| Crystal | Space group | Functional | Result |
|---|---|---|---|
| tetragonal Mg3Rh5P2 | P4/mbm, tetragonal | DFT (r2SCAN) | PDOS(E_F) of rhodium 4d orbitals per eV per atom of Rh 0.32; PDOS(E_F) of phosphorus 3p orbitals per eV per atom of P 0.21 |
| pyrite-type OsSe2 | - | DFT (r2SCAN) | shear modulus 118 GPa; Young's modulus of elasticity 289 GPa; Poisson's ratio 0.22; mass per unit volume 10.8 g cm⁻³; modulus of hydrostatic compression 172 GPa; universal elastic anisotropy (A_U) 0.27 |